Simulation summary

formula  symmetry  functional  remark  result  expt.
Pd14PtZn  Amm2  r2SCAN  -  formation energy relative to the convex hull 18 meV atom⁻¹; cohesive energy per atom 4.12 eV/atom; N(E_F) 1.19 per eV per atom; unrenormalised electronic heat capacity coefficient 45.1 mJ/(mol K²); ρ 12.2 g/cc; DFT+SOC formation energy -0.082 eV/atom  -
NiAs-type NiTe  P6_3/mmc  PBEsol  -  entropy at 298.15 K 77.30 J/(mol K)  standard entropy = 19.13 cal/(mol K) (NiAs type, 298 K)
K3Cu8Te2S4  C2/m  r2SCAN  -  formation energy relative to the convex hull 3 meV atom⁻¹; cohesive energy per atom 3.52 eV/atom; N(E_F) 0.27 per eV per atom; unrenormalised electronic heat capacity coefficient 10.9 mJ/(mol K²); ρ 4.98 g/cc; DFT+SOC formation energy -0.570 eV/atom  -
CaAgGa  C2/m  r2SCAN  -  formation energy relative to the convex hull 24 meV atom⁻¹; cohesive energy per atom 3.04 eV/atom; N(E_F) 0.38 per eV per atom; unrenormalised electronic heat capacity coefficient 2.73 mJ/(mol K²); ρ 5.47 g/cc  -
Ti4O3N  Pm-3m  r2SCAN  -  formation energy relative to the convex hull 207 meV atom⁻¹; cohesive energy per atom 6.39 eV/atom; N(E_F) 0.58 per eV per atom; unrenormalised electronic heat capacity coefficient 10.88 mJ/(mol K²); ρ 5.44 g/cc  -
amorphous carbon-hydrogen (84 at.% C and 16 at.% H, ρ = 2.822 g/cm³)  -  r2SCAN+rVV10  a learned potential made the glass; the glass is under strong stress  vibrational entropy at 300 K 0.425 k_B per atom; zero-point vibrational energy 198 meV atom⁻¹  -
Pd4Cu2Ag3  C2/m  r2SCAN  -  formation energy relative to the convex hull 54 meV atom⁻¹; cohesive energy per atom 3.69 eV/atom; N(E_F) 0.44 per eV per atom; unrenormalised electronic heat capacity coefficient 9.27 mJ/(mol K²); ρ 10.81 g/cc  -
amorphous aluminum silicon oxynitride (Si/(Al+Si) = 0.18, N/(N+O) = 0.5)  -  r2SCAN+rVV10  a learned potential made the glass  vibrational entropy at 300 K 1.46 k_B per atom; zero-point vibrational energy 96.1 meV atom⁻¹  -
LuPb2  I4/mmm  r2SCAN  -  formation energy relative to the convex hull 164 meV atom⁻¹; cohesive energy per atom 3.51 eV/atom; N(E_F) 0.86 per eV per atom; unrenormalised electronic heat capacity coefficient 6.12 mJ/(mol K²); ρ 11.68 g/cc; DFT+SOC formation energy -0.202 eV/atom  -
CrNi7  P4/mmm  PBEsol+DMFT  -  electronic specific heat coefficient C_el/T 42.824 mJ/(mol K²)  -
Cr3Si-type Mo3Pt  -  r2SCAN  -  average linear CTE at room temperature 7.194 ×10⁻⁶ K⁻¹; Grüneisen coefficient at a temperature of 300 K 2.362; molar heat capacity at constant pressure and 300 K 98.80 J/(mol K); entropy at 298.15 K 140.08 J/(mol K)  -
W3Mo  Immm  r2SCAN  -  50 K vibrational entropy 7.2 J/(mol K); 100 K vibrational entropy 35.6 J/(mol K); 200 K vibrational entropy 88.4 J/(mol K); 298 K vibrational entropy 124.8 J/(mol K); 600 K vibrational entropy 192.0 J/(mol K); 1000 K vibrational entropy 242.4 J/(mol K)  -